DFT results

grumiplucite (Bi2HgS4) (C2/m) was studied in hybrid DFT (HSE06), where its electronic permittivity equals 9.46, its refractive index equals 3.08, its birefringence equals 0.290, its reflectance below the gap equals 0.259 and its electronic polarisability equals 31.3 Å³ per formula unit.
lithium decahydro-closo-decaborate (P6₄22) was studied in DFT (r2SCAN), where its electronic permittivity equals 2.81, its ionic permittivity equals 1.70, its refractive index equals 1.67, its birefringence equals 0.027, its reflectance below the gap equals 0.064 and its electronic polarisability equals 18.8 Å³ per formula unit.
Within hybrid DFT (HSE06), Ba₂MgP₂ (barium magnesium phosphide) (Ibam) is found to have an electronic permittivity of 7.27, a refractive index of 2.70, a birefringence of 0.171, a reflectance below the gap of 0.211 and an electronic polarisability of 24.0 Å³ per formula unit.
Within hybrid DFT (HSE06), SrAg2Se2 (P-3m1) is found to have an electronic permittivity of 6.56, a refractive index of 2.56, a birefringence of 0.024, a reflectance below the gap of 0.192 and an electronic polarisability of 18.9 Å³ per formula unit.
CsVHP₃O₁₀ (C2/c) was studied in r2SCAN+U and HSE06 (remark: has imaginary modes), where its electronic permittivity equals 2.57, its refractive index equals 1.60, its birefringence equals 0.051, its reflectance below the gap equals 0.054, its electronic polarisability equals 18.5 Å³ per formula unit and its highest polar longitudinal frequency equals 1422 cm-1.
Within DFT (r2SCAN), SnW₂O₈ (tin tungsten oxide) (P2/c) is found to have an electronic permittivity of 4.35, an ionic permittivity of 8.79, a refractive index of 2.09, a birefringence of 0.117, a reflectance below the gap of 0.124 and an electronic polarisability of 17.1 Å³ per formula unit.
Ba₂As₂TeO₉ (P-1) was studied in DFT (r2SCAN), where its electronic permittivity equals 3.26, its ionic permittivity equals 8.89, its refractive index equals 1.80, its birefringence equals 0.128, its reflectance below the gap equals 0.082 and its electronic polarisability equals 23.7 Å³ per formula unit.
Within hybrid DFT (HSE06), CaLaON (P4/mmm) is found to have an electronic permittivity of 5.51, a refractive index of 2.35, a birefringence of 0.210, a reflectance below the gap of 0.162 and an electronic polarisability of 9.54 Å³ per formula unit.
Ca4Te3S (P2/c) was studied in hybrid DFT (HSE06), where its electronic permittivity equals 5.48, its refractive index equals 2.34, its birefringence equals 0.005, its reflectance below the gap equals 0.161 and its electronic polarisability equals 33.9 Å³ per formula unit.
Within hybrid DFT (HSE06), YAu2(SO4)4 (C2/m) is found to have an electronic permittivity of 3.04, a refractive index of 1.74, a birefringence of 0.299, a reflectance below the gap of 0.073 and an electronic polarisability of 30.8 Å³ per formula unit.
Within hybrid DFT (HSE06), Mg₅Se₄S (Immm) is found to have an electronic permittivity of 5.64, a refractive index of 2.37, a birefringence of 0.003, a reflectance below the gap of 0.166 and an electronic polarisability of 28.9 Å³ per formula unit.
Within hybrid DFT (HSE06), LuAP (I4/mcm) is found to have an electronic permittivity of 3.85, a refractive index of 1.96, a birefringence of 0.084, a reflectance below the gap of 0.105 and an electronic polarisability of 5.70 Å³ per formula unit. Measurements on LuAlO3 (Pnma) find a refractive index of 1.94 (single crystal, at 365 nm, Ce-activated).